Simulation summary

According to r2SCAN meta-GGA, Sc12In3Sn in P4/mmm has a density of states at the Fermi level with spin-orbit coupling of 0.69 per eV per atom. At the r²SCAN+rVV10 level, La5GeBi2 in Pnma shows a 5d orbital population per La atom (occupied states) of 2.1, a normalized first moment of the occupied La 5d projected density of states about EF of -1.71 eV, a 4f orbital population per La atom (occupied states) of 0.1, a normalized first moment of the occupied La 4f projected density of states about EF of -1.42 eV, a 4s orbital population per Ge atom (occupied states) of 1.3 and a normalized first moment of the occupied Ge 4s projected density of states about EF of -7.93 eV. At the EAM (force field) level, Al4 Co1 Cu1 Ti4 in #38 (remark: doubtful: it relaxed to a cell whose proportions differ from the given one's by over 8%) shows an average volume per atom of 16.1 Å³/atom. At the r2SCAN meta-GGA level, HfIrAl5 in P4/mmm shows a shear modulus μ of 76.5 GPa, a Young's modulus (Y) of 192 GPa, a Poisson's ratio ν of 0.25, a ρ of 7.14 g/cm^3, a bulk modulus of 130 GPa and a universal anisotropy factor AU of 0.16. At the GGA-PBEsol level, La2 Lu1 O9 Y3 in #156 (+0.8% biaxial strain parallel to (10-10)) shows a strain energy per atom of 0.482 meV atom⁻¹ and an average in-plane stress (tensile positive) of 0.814 GPa. According to r²SCAN+rVV10, Ag3 Bi4 La3 in #220 has an energy above the convex hull of 38 meV atom⁻¹, a cohesive energy (E_coh) of 4.00 eV atom⁻¹, a ρ of 9.44 g/cm^3 and an energy of formation including the spin-orbit interaction of -0.739 eV atom⁻¹. At the r2SCAN meta-GGA level, Ga1 Ir1 Nb1 in #187 shows a bare Drude plasma energy of 5.75 eV, a minimum unscreened ħω_p over polarizations of 4.71 eV, a lowest plasmon frequency of 13.37 eV, a solar absorptance αs (opaque) of 45 %, a visible light transmittance of a 10 nm film of 14 % and a spectral width of the hyperbolic regime of 0.16 eV. Experiment gives unstrained La2O3 (P-3m1) an electronic permittivity of 4 (from refractive index squared) and a refractive index of 1.89 (at 2000 nm). At the GGA-PBEsol level, hexagonal La2O3 in P-3m1 (+0.75% uniaxial strain along [1-100]) shows a min. optical phonon freq. at Γ (imag. as negative) of 103.3 cm⁻¹, a ⟨ε∞⟩ of 4.889 and a directionally averaged long-wavelength refractive index of 2.211. At the r2SCAN meta-GGA level, Li3BiMg2O6 in C2/m shows a 6s orbital population per Bi atom (occupied states) of 0.9, a band center ε_6s − E_VBM of occupied Bi states of -8.21 eV, a 6p orbital population per Bi atom (occupied states) of 1.2, a band center ε_6p − E_VBM of occupied Bi states of -3.71 eV, a 2p orbital population per O atom (occupied states) of 5.2 and a band center ε_2p − E_VBM of occupied O states of -1.58 eV. At the r²SCAN+rVV10 level, C7H6O5 in #14 shows an average Bader volume per C atom of 8.4 Å3, an average Bader volume per H atom of 3.2 Å3 and an average Bader volume per O atom of 15.7 Å3. According to r2SCAN meta-GGA, Ca3Rh4Al12 in P63/mmc (remark: metallic, and in good metals electrons carry most of the heat) has a K/G of 1.50, a longitudinal acoustic velocity of 6.97 km s⁻¹, a transverse acoustic velocity of 4.14 km s⁻¹, a Debye velocity of 4.58 km s⁻¹, a Debye temp. of 532 K and a minimum lattice thermal conductivity of 1.3 W/(m·K). According to r²SCAN+U+rVV10, CuMgP2O7 in P-1 has a bulk modulus K of 72 GPa.